Computed values

BaCaMgAl intermetallic in F$\bar{4}$3m, cubic
functional: r2SCAN
real part of the dielectric constant at a wavelength of 633 nm: -3.6
imaginary part of the relative permittivity at 633 nm: 20

C5H9FN2O3 in P212121
functional: r2SCAN+rVV10
m*$_{DOS}$ (electrons): 2.6 m_e
effective conduction band density of states (300 K): 1.1e+20 cm⁻³
energy of the next conduction band above the lowest one: 0.00 eV
hole effective mass: 8.2 m_e
valence band DOS mass: 9.2 m_e
N$_{V}$ (300 K): 7e+20 cm⁻³

PbCrAsO6 in P312
functional: r2SCAN+U
m$_{h}$* (ab plane): 0.92 m_e
m*$_{h}$,∥c: 0.50 m_e

Cs2RbSb2Br9 in P-3m1
functional: HSE06
computed E$_{g}$: 2.38 eV

niobium ruthenium boride (NbRuB) in P$\bar{6}$2m, hexagonal
functional: r2SCAN
E$_{f}$: -0.58 eV atom⁻¹

zinc-blende InAs in F-43m
functional: r2SCAN+rVV10
phononic thermal conductivity κ$_{ph}$ parallel to the crystallographic a axis at 300 K from the BTE at the r2SCAN level: 26.83 W/m·K
b-axis lattice thermal conductivity at 300 K from the Boltzmann transport equation with r2SCAN: 26.83 W/m·K
lattice contribution to the c-axis thermal conductivity at 300 K from Boltzmann transport theory at the r2SCAN level: 26.83 W/m·K
mean free path above which phonons carry half of the heat at 300 K (Boltzmann transport, r²SCAN): 429.7 nm
directionally averaged lattice thermal conductivity κ$_{l}$ at 300 K for a monoisotopic composition (Peierls–Boltzmann equation, r2SCAN): 26.89 W/m·K
4ph scattering rate Γ$_{4ph}$ normalised by the total rate for heat-carrying modes at 300 K (BTE with r2SCAN force constants): 24.0 %
measured: thermal conductivity 27.3 W/(m K) (cubic, 300 K), thermal conductivity 0.27 W/(cm K) (cubic, 300 K)

Ba1 F2 O7 Si2 Y2 in P$\bar{1}$, triclinic
functional: r2SCAN with HSE06 band edges
remark: only lower bounds
depth of the n-type pinning level below E$_{C}$: 1.26 eV

ordered Mg$_{0.25}$Cd$_{0.25}$Zn$_{0.5}$Te in I$\bar{4}$2m, tetragonal, T/K = 300
functional: r2SCAN+rVV10
κ$_{lat}$ (a axis): 6.5 W/m·K
lattice thermal conductivity along the b axis: 6.5 W/m·K
lattice thermal conductivity along [001]: 5.8 W/m·K

ReOs3Ir3 in P63/m, (0001) surface
functional: RPBE
RPBE ΔE$_{ads}$(*O): -0.24 eV

C$_{6}$H$_{5}$F$_{3}$N$_{2}$OS in Pnma, orthorhombic
functional: r2SCAN+rVV10
E$_{f}$: -0.56 eV atom⁻¹

PtGeTe4 in C2/m
functional: HSE06
computed E$_{g}$: 0.00 eV

ordered Cd$_{0.5}$Hg$_{0.5}$Se in I$\bar{4}$2d, tetragonal
functional: HSE06
volume: 29.3 A^3/atom

lithium oxide (LiO$_{2}$) in Pbca, orthorhombic
functional: r2SCAN
elastic stiffness C44: 21.9 GPa
elastic stiffness C55: 45.4 GPa
elastic stiffness C66: 11.0 GPa

In2 Se3 Te1 Zn1 in P1, triclinic, fluorine at the tellurium position
functional: r2SCAN+rVV10 with HSE06 band edges
zero-phonon line for electron capture in charge state 0: 0.92 eV
Franck–Condon shift for electron capture at charge 0: 0.99 eV
average phonon energy for electron capture in charge state 0: 14 meV
lower bound on the electron–phonon coupling strength (Huang–Rhys S) for electron capture at defect charge 0: 71.1
classical nonradiative multiphonon (NMP) barrier for electron capture in charge state 0: 0.00 eV

Mo2PtRh in Pmm2
functional: PBEsol
computed E$_{g}$: 0.00 eV

titanium nickel antimonide (Ti$_{2}$NiSb) in P2$_{1}$/m, monoclinic
functional: r2SCAN
bare plasma frequency ω$_{pl}$: 2.46 eV
root-mean-square Fermi velocity: 2.23 ×10⁵ m/s
ρλ: 19.9 ×10⁻¹⁶ Ω m²
plasma frequency along the direction where it is lowest: 1.89 eV
ω$_{p}$,max: 3.15 eV
figure of merit ρλ along the optimal transport axis: 12.6 ×10⁻¹⁶ Ω m²

bismuth manganese scandium oxide (BiMn$_{2}$ScO$_{6}$) in R3, rhombohedral
functional: r2SCAN+U
conduction-band effective mass: 1.50 m_e

SrLa$_{2}$Bi$_{9}$ intermetallic in P4/mmm, tetragonal, magnesium at the bismuth position (site 2 of 4), 1 out of 18
functional: PBEsol
electronic DOS in a window of about ±0.4 eV centered on the Fermi energy: 0.514 states/eV per atom

ruthenium aluminum antimonide (Ru$_{2}$AlSb) in Fm$\bar{3}$m, cubic
functional: r2SCAN
average Bader charge of Ru: -1.19 e
average Bader charge of Al: 1.92 e
average Bader charge of Sb: 0.46 e

La$_{5}$Rh$_{2}$Pt$_{2}$ intermetallic in Cmce, orthorhombic
functional: r2SCAN
density of electronic states at ε$_{F}$: 0.51 per eV per atom

AgInS2 in Pnma
functional: HSE06
computed minimum direct band gap: 1.40 eV
measured: AgInS2 (chalcopyrite, I-42d): band gap 1.9 eV (298 K, low-temperature form)

F as an interstitial at the interface of Al(001) on Si(001), 1.69×10¹⁴ per cm²
functional: HSE06
remark: another sort of site lies lower; the contact is strongly strained; a lone dopant may differ; an idealized interface; the same calculation in r2SCAN failed its lab check
E(interstitial in Si interior) − E(main interface site): 2.25 eV
energy of an interstitial at the interface relative to the main interface site: 0.00 eV
E(interstitial in Al interior) − E(main interface site): 1.64 eV

ordered Sr$_{0.5}$Ca$_{0.5}$PdZn in P$\bar{3}$m1, trigonal
functional: r2SCAN
σ$_{abs}$/V for a small spherical nanoparticle in water at λ = 400–700 nm: 27 μm²/μm³
σ$_{abs}$/V for a small spherical nanoparticle in water at λ = 700–1350 nm: 8.5 μm²/μm³

CeLaCd$_{3}$Pb$_{3}$ intermetallic in P$\bar{4}$m2, tetragonal, ε$_{biax}$ = -1.2% in the (100) plane
functional: r2SCAN
electronic DOS in a window of about ±0.2 eV centered on the Fermi energy: 1.020 states/eV per atom
ΔE vs. the undeformed cell: 2.280 meV atom⁻¹
mean biaxial stress (tension positive): -1.083 GPa